trigonal Fe3Co2Pd (P-3m1)
functional: WC
remark: another spin order may be lower
net moment: 12.20 μB/formula unit

tetragonal FePt2Ni (P4/mmm)
functional: RPBE
magnetic moment: 4.79 μB per formula unit

V2RuNi2Si4 (P3m1)
functional: SCAN+rVV10
remark: another spin order may be lower
magnetic moment: 1.49 μB per formula unit

Ti5VFe4 (R-3m)
functional: DFT (r2SCAN)
remark: the magnetic order is undecided
magnetic moment: 2.72 μB/formula unit

orthorhombic ScNiB4 (Cmmm)
functional: DFT (PBE)
magnetic moment: 0.00 μB per formula unit

monoclinic Sr6Ge2O (P21/c)
functional: r2SCAN+rVV10
net moment: 0.00 μB/formula unit

orthorhombic HfPd (Pmma)
functional: r2SCAN+rVV10
magnetic moment: 0.00 μB/formula unit

orthorhombic AgMg2ScS4 (Cmmm)
functional: r2SCAN+rVV10
net magnetic moment: 0.00 μB/formula unit

orthorhombic Cr3B4 (Immm)
functional: DFT (PBE)
total magnetic moment per formula unit: 0.00 μ_B

tetragonal CuMg2AlSe4 (I-42m)
functional: r2SCAN+rVV10
total magnetic moment per formula unit: 0.00 μB

rhombohedral TlScS2 (R-3m)
functional: DFT (r2SCAN)
magnetic moment: 0.00 μB per formula unit

monoclinic RbNa3PbO3 (P21)
functional: DFT (r2SCAN)
total magnetic moment: 0.00 μB/formula unit

monoclinic Na2CoSnO4 (P2/m)
functional: optB86b-vdW
remark: another spin order may be lower
total spin moment: 3.00 μB/formula unit

Sc2ZrTaRu4 (P4/mmm)
functional: DFT (r2SCAN)
total spin moment: 0.00 μB/formula unit

LuBi2O4I (P4/mmm)
functional: DFT (r2SCAN)
magnetic moment per formula unit: 0.00 μB

rhombohedral InCr(BO3)2 (R-3)
functional: r2SCAN+U
net magnetic moment: 3.0 μB/formula unit

monoclinic H5O2F (P21)
functional: r2SCAN+rVV10
net magnetic moment: 0.00 μB per formula unit

hexagonal Ba2AgAsS (P63/mmc)
functional: r2SCAN+rVV10
total magnetization: 0.00 μB per formula unit

trigonal TeSe (P3221)
functional: HSE06+D3
net moment per formula unit: 0.00 μB

Ni2SiO4 (Fd-3m)
functional: WC
remark: other calculations of this phase find no net moment
magnetic moment: 4.00 μB per formula unit

monoclinic BiSbCl2 (C2/m)
functional: r2SCAN+D4
total magnetic moment: 0.00 μB/formula unit

Cr7Re6 (R-3m)
functional: DFT (PBEsol)
total spin moment per formula unit: 0.00 μB

hexagonal CoAg (P63/mmc)
functional: DFT (r2SCAN)
remark: another spin order may be lower
total magnetic moment: 1.85 μB per formula unit

monoclinic CuGa3P2Se2 (C2)
functional: DFT (r2SCAN)
total magnetic moment: 0.00 μB per formula unit